Simulation summary

CaRh (Cmcm) was studied in r²SCAN, where its cell volume (16 atoms) equals 328.5 Å³.
Within PBE, Ge2SSe (R-3m) is found to have a cell volume (hexagonal axes, 12 atoms) of 255.1 Å³ and a volume per atom of 21.26 Å³.
L11 PdAg (R-3m) was studied in r²SCAN, where its cell volume (hexagonal axes, Z = 3) equals 95.70 Å³ and its volume per atom equals 15.95 Å³.
Within LDA+U, Pb2HfTiO6 (Cm) is found to have a cell volume of 276.4 Å³ and a number of formula units Z of 2.
SnGe (P2) was studied in PBE, where its cell volume equals 190.1 Å³ and its number of formula units Z equals 4.
ordered Ga0.4Al0.6P (R3m) was studied in GFN1-xTB (tight binding), where its cell volume (hexagonal axes, 30 atoms) equals 654.8 Å³.
Within r²SCAN, NaBrF4 (I4/mcm) is found to have a cell volume (Z = 4) of 339.8 Å³.
Within r²SCAN, AlBS3 (C2/m) is found to have a cell volume of 451.6 Å³ and a number of formula units Z of 4.